Computed values

crystal; space group; theory; result
Mg2AuZn6; C2/m; r2SCAN; states at Fermi level with spin-orbit coupling 0.22 per eV per atom
TaFeAs; Pnma; r2SCAN; states at Fermi level with spin-orbit coupling 0.56 per eV per atom
Au3Pt2Pd4; #12; r2SCAN; states at Fermi level with spin-orbit coupling 0.95 per eV per atom
ScCuAuIn; F-43m; r2SCAN; states at Fermi level with spin-orbit coupling 0.39 per eV per atom
IrTiS4; #10; r²SCAN+rVV10; "states at Fermi level with spin-orbit coupling 0.61 per eV per atom; cohesive energy with spin-orbit coupling 4.90 eV/atom"
Rb3Tl2O4; C2/c; r2SCAN; states at Fermi level with spin-orbit coupling 0.19 per eV per atom
RuYSb; #62; r2SCAN; states at Fermi level with spin-orbit coupling 0.37 per eV per atom
Al3IrNb2; #194; r2SCAN; "states at Fermi level with spin-orbit coupling 0.50 per eV per atom; cohesive energy with spin-orbit coupling 5.68 eV/atom"